compound & space group & theory & plasma frequency (r2SCAN, with any SOC correction) [eV] \\
\hline
NaPt5Be4 & P4/mmm & the bands' velocities (r²SCAN, with PBEsol's spin-orbit correction) & 5.71 \\
Ta3GaSi & Cmmm & the bands' velocities (r²SCAN, with PBEsol's spin-orbit correction) & 2.56 \\